{"compound": "α-zirconium", "space_group": "P6_3/mmc, No. 194", "system": "+2.4% [11-20] uniaxial strain", "method": "PW91", "density of states within about 0.2 eV of the Fermi energy [states/eV per atom]": 1.056, "E_strained − E_unstrained [meV/atom]": 3.473, "uniaxial normal stress (compression negative) [GPa]": 1.799}
{"compound": "L10 PdZn", "method": "DFT (LDA)", "density of states within about 0.2 eV of the Fermi energy [states/eV per atom]": 0.207, "mean magnitude of the group velocity on the Fermi surface [10⁵ m/s]": 11.13, "Hill shear modulus [GPa]": 61.13, "modulus of elasticity (Hill average) [GPa]": 165.7, "elastic constant C11 [GPa]": 274.4, "elastic constant C12 [GPa]": 125.0}